DFT results

Q: What does derived from the RPA on formation and cohesion (on PBEsol's orbitals) give for LaBN (Cmcm)?
A: The formation energy per nitrogen atom in the random phase approximation is -3.22 eV.